compound & symmetry & case & functional & remark & result & observed \\
\hline
B$_{2}$PAs & P-4m2 & uniaxially strained by -1.2% along [100] & r²SCAN & - & calculated lowest direct band-gap energy E$_{dir}$ 1.420 eV & - \\
a-GeO$_{2}$ & - & titanium on the germanium site (Ti$_\text{Ge}$), averaged over sites & HSE & this method missed its lab check; a learned potential made the glass & vertical charge transition level above the VBM, charge +1 to 0 2.28 eV; vertical CTL (+1 → 0) depth from the CBM 2.96 eV; vertical charge transition level above the VBM, charge -1 to 0 4.36 eV; vertical CTL (-1 → 0) depth from the CBM 0.88 eV & - \\
YScSiO$_{5}$ & C2/c & - & r²SCAN & - & density ρ 4.04 g/cc; E$_{compound}$ − E$_{competing}$ phases 0 meV atom⁻¹; crystal binding energy relative to isolated atoms 6.99 eV/atom & - \\
CsSbF$_{6}$ (cesium hexafluoroantimonate) & R-3 & p-type transport & r2SCAN with spin–orbit coupling & The holes are so heavy that they may hop rather than move in bands, which the calculation assumes & thermoelectric power at room temperature and a carrier density of 1e+18 cm⁻³ 876 μV/K; thermoelectric power at room temperature and a carrier density of 1e+19 cm⁻³ 677 μV/K; thermoelectric power at room temperature and a carrier density of 1e+20 cm⁻³ 479 μV/K; thermoelectric power at room temperature and a carrier density of 1e+21 cm⁻³ 280 μV/K & - \\
Ba$_{13}$Sr$_{3}$ & Amm2 & - & r²SCAN & - & formation enthalpy -0.06 eV/atom & - \\
Ir$_{5}$Ge$_{7}$ & I4mm & iron on the iridium site (Fe$_\text{Ir}$) (5-fold site), 1-in-15 replacement & HSE & - & ΔE$_{sub}$ 2.39 eV & - \\
Rb2IrF6 & Fm-3m & neutral Rb vacancy, 36-atom cell & optB88-vdW & doubtful: the smearing may have much effect on the result & net spin magnetic moment per cell 4.878 μB; largest atomic spin magnetic moment 0.777 μB & - \\
TaTi2Sn2Se10 & C2/m & sheet, 2 layers & rVV10 & - & cleaving energy 0.41 J/m^2 & - \\
CrVO$_{4}$ (chromium vanadate) & P4$_{1}$ & - & r2SCAN+U & - & density ρ 4.62 g/cc; E$_{compound}$ − E$_{competing}$ phases 43 meV atom⁻¹ & - \\
KCd$_{4}$P$_{3}$ & R-3m & - & r²SCAN & - & conduction-band Fröhlich electron–phonon coupling constant 0.446; electron polaron binding energy 10 meV; effective mass of the electron polaron 0.083 m₀; dimensionless Fröhlich hole–phonon coupling constant 0.947; hole polaron binding energy 22 meV; h⁺ polaron eff. mass 0.52 m₀ & - \\
YFeF6 & C2/m & sheet, 2 layers & rVV10 & - & total magnetic moment per atom 0.62 Bohr magnetons per atom & - \\
Sc$_{2}$ZrAl$_{5}$ & I4/mmm & - & SevenNet-0 (machine-learned potential) & without LO-TO splitting & highest-frequency Γ mode without LO–TO splitting 258 cm⁻¹ & - \\
SrAl$_{4}$ & I4/mmm & neutral aluminum monovacancy (V$_\text{Al}$), 4e (0, 0, 0.38), Al-rich environment & r²SCAN & - & defect formation enthalpy ΔH$_{f}$ 1.09 eV & - \\
K2Ag2GeS4 & Fddd & at 300 K & r²SCAN & - & median v$_{g}$ (heat carriers, lowest-κ direction) 0.89 km/s; median phonon lifetime (heat-carrying modes, minimum-κ direction) 3.9 ps & - \\
Pd2AuSn4 & R-3m & - & r²SCAN & - & volume per atom 22.0 Å^3/atom & - \\
beta-Zn2V2O7 & C2/m & - & r²SCAN & - & modulus of the vanadium nuclear quadrupole coupling e²Qq/h 8.92 MHz; highest pure quadrupole resonance frequency of vanadium 1.91 MHz & - \\
La$_{2}$Au$_{4}$Ga$_{3}$Al & P-4m2 & neutral gold monovacancy (V$_\text{Au}$), Wyckoff position 1a at (0, 0, 0), Au-rich limit & r²SCAN & - & defect formation enthalpy ΔH$_{f}$ 1.33 eV & - \\
Sr$_{2}$PdSn$_{3}$ & Cm & - & r²SCAN & - & imaginary part of the interband dielectric function at 0.5 eV 35; imaginary part of the interband dielectric function at 0.75 eV 29; imaginary part of the interband dielectric function at 1 eV 34; imaginary part of the interband dielectric function at 1.25 eV 26; imaginary part of the interband dielectric function at 1.5 eV 21; imaginary part of the interband dielectric function at 2 eV 22 & - \\
Cu$_{2}$In$_{2}$SeS$_{3}$ & C2 & p-type transport & r2SCAN with spin–orbit coupling & The undoped crystal's own electrons and holes change the coefficient by 10 μV/K or more up to 10¹⁹ per cm³ at 600 K and up to 10²⁰ at 900 K, and the second set's often at heavier doping and lower temperature too. Those values, of which some even have their sign reversed, hang on the gap, and on giving electrons and holes the same relaxation time. r2SCAN usually makes a gap too narrow. HSE06 gives these bands a gap of 1.09 eV & thermoelectric power at 600 K and a carrier density of 1e+18 cm⁻³ -110 μV/K; thermoelectric power at 600 K and a carrier density of 1e+19 cm⁻³ 392 μV/K; thermoelectric power at 600 K and a carrier density of 1e+20 cm⁻³ 305 μV/K; thermoelectric power at 600 K and a carrier density of 1e+21 cm⁻³ 136 μV/K & - \\
Fr$_{2}$Na$_{3}$Cl$_{5}$ & Immm & - & r2SCAN+rVV10 shifted to the HSE06 gap & - & refractive index at 589 nm for light polarized along a 1.62; refractive index along the b axis at 589 nm 1.61; index of refraction along c at a wavelength of 589 nm 1.61 & - \\
Ba2Hf3Se8 & C2/m & - & r2SCAN+rVV10 & - & electron m* (∥ b) 0.35 m₀; effective mass of electrons at an angle of 14° to the crystallographic a axis 2.2 m₀; effective mass of electrons at an angle of 14° to the normal of the ab plane 2.8 m₀ & - \\
ScPt$_{3}$Ge & P4mm & - & OFR2 & - & calculated electronic band gap 0.00 eV & - \\
Rb3Nb2S11 & P21/c & - & r2SCAN+rVV10 & - & E_above_hull 0.0 meV atom⁻¹; crystal binding energy relative to isolated atoms 4.13 eV/atom; density ρ 3.05 g/cc & - \\
MgMo2O4 & Fd-3m & - & PBEsol+DMFT at 600 K & - & magnetic-ion contribution to the states at the poorer edge of the DMFT gap (0 if there is no gap or a wide band sets it) 0.00 % & - \\
TaS$_{2}$ (tantalum disulfide) & R-3m & zinc on the tantalum site (Zn$_\text{Ta}$), x_Zn = 25% & rVV10 & - & electronic density of states near the Fermi level (within about 0.4 eV) 0.601 states/eV per atom & - \\
La$_{6}$Zn$_{5}$In & Cmmm & - & r²SCAN & - & color coordinate L* 83; CIELAB a* (+ red, − green) -4; b* coordinate in CIELAB colour space 0.00; C* 4 & - \\
Bi$_{2}$O$_{3}$ (bismuth oxide) & P4$_{1}$2$_{1}$2 & - & r2SCAN+rVV10 & - & calculated smallest direct band-gap energy E$_{g}$,dir 2.66 eV & Bi2O3 (β, tetragonal, P-421c): band gap 2.58 eV \\
KYHgSe3 & Cmcm & - & r2SCAN+rVV10 shifted to the HSE06 gap & - & calculated onset energy in excess of the band gap E$_{g}$ 0.10 eV; E$_{onset}$ (direct absorption, α = 10/μm) 3.24 eV; direct contribution to the absorption coefficient at 589 nm 0.00 per μm; ideal solar conversion efficiency of a 0.5 micron thick PV cell without phonon-assisted absorption 15.9 % & - \\
MgCd$_{2}$Zn$_{2}$O$_{5}$ & R3m & (10-10)-plane biaxial strain: +2% & r2SCAN+rVV10 & - & strain energy E$_{s}$ 5.405 meV atom⁻¹; mean in-plane stress σ$_{∥}$ (positive = tensile) 3.280 GPa & - \\
CdZn$_{4}$Se$_{3}$Te$_{2}$ & Cm & - & MACE-MPA-0 (machine-learned potential) & without LO-TO splitting & highest-frequency Γ mode without LO–TO splitting 198 cm⁻¹ & - \\
Y$_{4}$CoAg (110) & C2/c & 13.5-Å-thick slab & HISS & - & calculated electronic band gap 0.00 eV & - \\
CdGeAs$_{2}$(110)/ZnSnAs$_{2}$(110) & - & - & r2SCAN+rVV10 & not checked against measurements & valence-band edge of CdGeAs$_{2}$ above that of ZnSnAs$_{2}$ -0.06 eV; conduction-band edge of CdGeAs$_{2}$ above that of ZnSnAs$_{2}$ -0.22 eV & - \\